Computed values

r²SCAN run on La2ScRh4As3 (P-4m2) finished: minimum rhodium–arsenic bond distance d_min = 2.47 angstrom, minimum scandium–rhodium bond distance d_min = 2.64 angstrom, minimum lanthanum–arsenic bond distance d_min = 3.15 angstrom
r²SCAN+U run on litidionite (CuNaKSi4O10) finished: minimum silicon–oxygen bond distance d_min = 1.58 angstrom, minimum copper–oxygen bond distance d_min = 1.96 angstrom, minimum sodium–oxygen bond distance d_min = 2.40 angstrom, minimum potassium–oxygen bond distance d_min = 2.66 angstrom